DFT results

ensemble Monte Carlo (on r2SCAN's valleys corrected by HSE06, with an input set by hand) gives BaGa2GeS6 (space group P1) (bands: hse06, direction: fastest, kelvin: 300, field: 100, length: 50, alpha: 0.69) (remark: with an input chosen by hand) a drift velocity of electrons at 100 kV/cm of 0.38 10⁷ cm/s, a mean energy of electrons at 100 kV/cm of 0.046 eV, a mean velocity of electrons over their first 50 nm at 100 kV/cm of 0.374 10⁷ cm/s and an electron mobility along the field by Monte Carlo of 42 cm²/(V s).